DFT results

At the HSE level, Hf2Ti2NbN5 in R-3m shows a unit cell volume (hexagonal axes) of 315.1 Å³ and a number of atoms in the cell of 30.
According to r²SCAN, CaMgAu4 in F-43m, cubic has a unit cell volume of 484.1 Å³ and a number of formula units Z of 4.
According to GGA-PBEsol, ZrGa2 in Fddd, orthorhombic has a unit cell volume of 434.1 Å³ and a number of formula units Z of 8.
At the SevenNet-l3i5 (machine-learned potential) level, Cr4MnFeB4 in P4/m, tetragonal shows a unit cell volume of 89.30 Å³ and a number of formula units Z of 1.
According to GGA-PBE, HoY2Co9Al6 in P6/mmm, hexagonal has a unit cell volume of 266.4 Å³ and a number of atoms in the cell of 18.
According to r2SCAN+rVV10, CsHoCdTe3 in Cmcm has a unit cell volume of 882.2 Å³ and a number of formula units Z of 4.
At the GGA-PBE level, Sn8S2Se3Te3 in Pmm2, orthorhombic shows a unit cell volume of 475.0 Å³, a number of formula units Z of 1 and a volume per atom of 29.69 Å³.
At the vdW-DF2 level, Ra4TeSH4 in Cmmm, orthorhombic shows a unit cell volume (Z = 2) of 590.3 Å³ and a volume per atom of 29.51 Å³.
At the LAK level, BaSrW2O8 in I-4, tetragonal shows a unit cell volume of 387.1 Å³ and a number of atoms in the cell of 24.
According to HSE, Mg3Zn3S5Se in P1, triclinic has a unit cell volume of 261.6 Å³ and a number of atoms in the cell of 12.
According to GGA-PBEsol, Al2Cr2C3 in C2/m, monoclinic has a unit cell volume of 143.4 Å³ and a number of atoms in the cell of 14.
At the DFT-LDA level, Si3Ge5 in P-43m, cubic shows a unit cell volume of 170.1 Å³ and a number of atoms in the cell of 8.
At the r2SCAN+rVV10 level, Ti2NbPt in Ama2, orthorhombic shows a unit cell volume of 258.4 Å³ and a number of formula units Z of 4.
At the GGA-PBEsol level, BaTiO3 in C2/m, monoclinic shows a unit cell volume of 321.6 Å³ and a number of atoms in the cell of 20.
According to GGA-PBEsol, MgSb2TiS6 in R3 has a unit cell volume (hexagonal axes, 30 atoms) of 646.7 Å³.
At the r²SCAN level, LaRu2Ga2B in P4/mmm, tetragonal shows a unit cell volume (6 atoms) of 99.17 Å³ and a volume per atom of 16.53 Å³.